Simulation summary

Calculations on a film of TaSi2(10-10) (P6_422) on YNiSb(100) (F-43m) with r²SCAN+rVV10 yield a minimum interfacial distance of 2.20 angstrom and a dipole potential step across the interface of 0.23 eV.
With r²SCAN+SOC, we obtain for electrons in Cd(OH)Cl (space group P63mc) a Seebeck coefficient S at T = 900 K and doping concentration 1e+18 cm⁻³ of -493 uV/K, a Seebeck coefficient S at T = 900 K and doping concentration 1e+19 cm⁻³ of -298 uV/K and a Seebeck coefficient S at T = 900 K and doping concentration 1e+20 cm⁻³ of -124 uV/K.
With DFT (r2SCAN), we obtain for monoclinic ordered Mg0.25Zn0.75F2 (space group Cm) a shear modulus G of 19.7 GPa, a Young's modulus of 55.0 GPa, a Poisson's ratio (μ) of 0.40, a calculated density of 3.89 g/cm³, a bulk modulus of 88.8 GPa and an elastic anisotropy (universal index) of 1.7.
Calculations on cubic Sr6NbO8 (space group Fm-3m) with DFT (r2SCAN) yield a DOS effective mass md* of the conduction band of 1.6 m₀, a conduction band effective density of states Nc at 300 K of 5e+19 cm^-3, a splitting between the lowest CB and the next like-spin CB of 0.00 eV, a hole effective mass mh* of 11 m₀, an effective hole mass for density of states calculations of 8.3 m₀ and an effective valence band density of states (300 K) of 6e+20 cm^-3.
Calculations on a-Ni50Ti28N22 (at.%) with DFT (r2SCAN) (remark: a learned potential made the glass; the alloy has partly unmixed; some cells are partly ordered) yield a harmonic heat capacity at 500 K of 0.510 J/g·K and a harmonic heat capacity at 600 K of 0.520 J/g·K.
Calculations on orthorhombic GdIrCu (space group Imma) with DFT (r2SCAN) yield a gadolinium 5d density of states at the Fermi energy per eV per gadolinium atom of 0.47, a gadolinium 4f density of states at the Fermi energy per eV per gadolinium atom of 0.027, an iridium 5d density of states at the Fermi energy per eV per iridium atom of 0.43 and a copper 3d density of states at the Fermi energy per eV per copper atom of 0.12.
Calculations on orthorhombic Zn2PN3 (space group Cmc2_1) with DFT (r2SCAN) yield a shear modulus G of 105 GPa and a Young's modulus of 266 GPa.
Calculations on La3ScTe4 (space group Cmmm) with r²SCAN+rVV10 yield an imaginary part of the interband dielectric function at 3 eV of 2.7 and an imaginary part of the interband dielectric function at 5 eV of 8.4.